{"compound": "SiTe", "space_group": "P-3m1", "method": "r2SCAN+rVV10", "unit cell volume (8 atoms) [Å³]": 206.3}
{"compound": "CoPtGa2Te6", "space_group": "Pm", "method": "r2SCAN+rVV10", "unit cell volume (20 atoms) [Å³]": 524.6}